Simulation summary

According to r²SCAN, crystalline Zr3NbC4 on amorphous ZrO2 with 7 O/nm² between them (remark: a learned potential made the glass) has a metal work function after separation from the dielectric of 5.103 eV.
At the r²SCAN level, AuTi on amorphous HfO2 (remark: a learned potential made the glass) shows a metal work function after separation from the dielectric of 3.66 eV and an unrelaxed work of separation of 2.90 J/m^2.
According to r²SCAN, the interface between crystalline AuTa and a-HfSiO$_{4}$, with 7 interfacial O atoms per nm² (remark: a learned potential made the glass) has a metal work function after separation from the dielectric of 5.562 eV and an unrelaxed work of separation of 1.847 J/m^2.
According to r²SCAN, the interface between Sr$_{3}$Sb and a-HfO$_{2}$ (remark: a learned potential made the glass) has a metal work function after separation from the dielectric of 2.695 eV.
At the r²SCAN level, the interface between largely disordered Sr$_{3}$V and a-HfO$_{2}$, with 2 interfacial O atoms per nm² (remark: a learned potential made the glass) shows a metal work function after separation from the dielectric of 2.795 eV and an unrelaxed work of separation of 2.914 J/m^2.
At the r²SCAN level, Sb3Pt on amorphous HfO2 (remark: a learned potential made the glass) shows a metal work function after separation from the dielectric of 4.490 eV and an unrelaxed work of separation of 0.299 J/m^2.
According to r²SCAN, the interface between Hf$_{3}$Cd and a-Al$_{2}$O$_{3}$ (remark: a learned potential made the glass) has a metal work function after separation from the dielectric of 3.65 eV and an unrelaxed work of separation of 2.44 J/m^2.
At the r²SCAN level, largely disordered Mg on amorphous ZrO2 with 4.5 O/nm² between them (remark: a learned potential made the glass) shows a metal work function after separation from the dielectric of 3.727 eV.
According to r²SCAN, the interface between W$_{3}$Fe and a-Al$_{2}$O$_{3}$ (remark: a learned potential made the glass) has a metal work function after separation from the dielectric of 4.243 eV and an unrelaxed work of separation of 2.472 J/m^2.
At the r²SCAN level, the interface between largely disordered Sr and a-HfO$_{2}$, with 2 interfacial O atoms per nm² (remark: a learned potential made the glass) shows a metal work function after separation from the dielectric of 2.877 eV and an unrelaxed work of separation of 3.194 J/m^2.
At the r²SCAN level, the interface between W$_{3}$Tl and a-HfSiO$_{4}$ (remark: a learned potential made the glass) shows a metal work function after separation from the dielectric of 4.077 eV and an unrelaxed work of separation of 0.647 J/m^2.
According to r²SCAN, Ir3Ba on amorphous HfO2 (remark: a learned potential made the glass) has a metal work function after separation from the dielectric of 2.374 eV and an unrelaxed work of separation of 2.137 J/m^2.
According to r²SCAN, the interface between crystalline Ir$_{3}$Ru and a-Al$_{2}$O$_{3}$ (remark: a learned potential made the glass) has a metal work function after separation from the dielectric of 5.356 eV and an unrelaxed work of separation of 1.414 J/m^2.
According to r²SCAN, the interface between Cd and a-HfSiO$_{4}$ (remark: a learned potential made the glass) has a metal work function after separation from the dielectric of 3.83 eV and an unrelaxed work of separation of 0.290 J/m^2.
According to r²SCAN, the interface between crystalline Cu$_{3}$Mo and a-Al$_{2}$O$_{3}$, with 2 interfacial O atoms per nm² (remark: a learned potential made the glass) has a metal work function after separation from the dielectric of 5.178 eV and an unrelaxed work of separation of 2.002 J/m^2.